| Formula | Symmetry | Case | Functional | Remark | Result |
|---|---|---|---|---|---|
| SrPbSO6 | P312 | - | r²SCAN | - | formation energy -1.44 eV/atom |
| tetragonal La₂AuGaAl₆(1 1 2) surface | P4mm, No. 99 | top layer 2 Al, then La₂Al₄ and, on the other side, top layer AuGa, then La₂Al₄ | r²SCAN | - | mean surface energy 1.02 J/m²; mean tensile surface stress averaged over directions 1.6 N/m |
| orthorhombic Ba₄Cu₃Au | Pmm2, No. 25 | - | r²SCAN | - | volume 33.5 Å³/atom |
| tetragonal MgHfPt₂Sb₂ | P4̄m2, No. 115 | - | r2SCAN+rVV10 | - | shear modulus 56 GPa; Young's modulus 145 GPa |
| tetragonal V₈Pt | I4/mmm, No. 139 | - | r²SCAN | - | states at the Fermi level per eV per atom of its element (V 3d) 0.92; states at the Fermi level per eV per atom of its element (Pt 5d) 0.24 |
| CsCl-type SmZn(1 0 0) surface | - | - | r²SCAN | - | surface energy 1.25 J/m2 |
| tetragonal HfTaV₂Ge₂ | P4mm, No. 99 | - | r²SCAN | - | interband ε2 (0.5 eV) 61; interband ε2 (0.75 eV) 52; interband ε2 (1 eV) 36; interband ε2 (1.25 eV) 31; interband ε2 (1.5 eV) 27; interband ε2 (2 eV) 23 |
| CdZnGe2P4 | I-4 | - | r2SCAN with spin–orbit coupling | - | undoped Seebeck coefficient (900 K) -175 μV/K |
| La2Rh4PtSb3 | P-4m2 | - | r²SCAN | - | resistivity times mean free path along worst axis 40.5 ×10⁻¹⁶ Ω m² |
| tetragonal La₂PdZn₃Ga₄ | P4̄m2, No. 115 | - | r²SCAN | - | reflectance (450 nm) 54 %; reflectance (550 nm) 58 %; reflectance (633 nm) 60 %; reflectance (650 nm) 60 % |
| monoclinic CrFeSi₂ | P2₁, No. 4 | - | r²SCAN | - | states at the Fermi level per eV per atom of its element (Cr 3d) 0.45; states at the Fermi level per eV per atom of its element (Fe 3d) 0.37; states at the Fermi level per eV per atom of its element (Si 3p) 0.039 |
| In₀.₆₂₅Ga₀.₃₇₅P₀.₆₂₅Sb₀.₃₇₅/CdₓMg₁₋ₓS (x = 0.8125) heterojunction (substrate: AlAs₀.₅₆₂₅Sb₀.₄₃₇₅(110)) | - | - | HSE06 with spin–orbit coupling | - | hole barrier from the first layer into the second 1.73 eV; theoretical first layer's gap 0.895 eV; theoretical second layer's gap 2.40 eV |
| rhombohedral Na₄PaU₃N₈ | R3̄m, No. 166 | - | r²SCAN | - | mean electron effective mass 5.60 m_e |
| P-62m Pt2Ge(10-10) on P63/mmc Ru(0001), fit 3 | - | - | r2SCAN+rVV10 | - | work of separation 4.01 J/m²; shortest distance across 2.53 Å; contact potential -0.0654 eV |
| hexagonal MgIn₂As₂(101̄0) surface | P6₃/mmc, No. 194 | 10.5 Å slab | r²SCAN | - | surface energy 1.01 J/m2 |
| tetragonal Co₈Si | I4/mmm, No. 139 | - | r²SCAN | - | interband ε2 (0.5 eV) 107; interband ε2 (0.75 eV) 60; interband ε2 (1 eV) 45; interband ε2 (1.25 eV) 32; interband ε2 (1.5 eV) 28; interband ε2 (2 eV) 24 |
| non-crystalline SbTe (atomic ratio Sb:Te = 45:55) | - | - | r2SCAN+rVV10 | a learned potential made the glass; this method failed its lab check; its conductivities tend to be low | Allen-Feldman thermal conductivity (600 K) 0.163 W/(m K) |
| rhombohedral ordered GeTe₀.₂₅Se₀.₇₅ | R3m, No. 160 | fluorine on the selenium site, at the chemical potential limit most favorable to the defect | r2SCAN+rVV10 with HSE06 band edges | further charges may be stable | formation energy with Fermi level at valence band top (charge -1) 2.54 eV |
| monoclinic Pt₄ZrSTe₉ | Cm, No. 8 | at the lattice parameters of Hf₄ZrSTe₉ | HSE06 | - | theoretical band gap 0.00 eV |
| MgV2Rh3Sb3 | Cc | - | r2SCAN shifted to the HSE06 gap | - | theoretical onset above band gap 0.24 eV; onset of direct absorption at 10 per μm 1.72 eV; direct absorption at 589 nm 40 per μm; efficiency of an ideal solar cell 0.5 μm thick by direct absorption 26.8 % |
| monoclinic Ba₃MoO₆ | C2/m, No. 12 | +2% equibiaxial strain in (010), other strain components zero | r²SCAN | - | static dielectric constant 46.0 |
| cubic CaScRh₄ | F4̄3m, No. 216 | - | r²SCAN | - | shear modulus 63.3 GPa; Young's modulus 168 GPa; Poisson ratio 0.33; density 8.17 g/cm³; hydrostatic bulk modulus 162 GPa; universal anisotropy index 0.28 |
| tetragonal Ca₃Pt₂Au | P4/mmm, No. 123 | - | LDA | doubtful: it includes the strain energy of another functional's geometry | formation energy -0.86 eV/atom |
| rhombohedral Cd₄ZnS₄Se | R3m, No. 160 | biaxial ε∥ = +1.2%, (0001) plane | PBEsol | - | lowest optical phonon at the zone centre (negative if imaginary) 29.36 cm⁻¹ |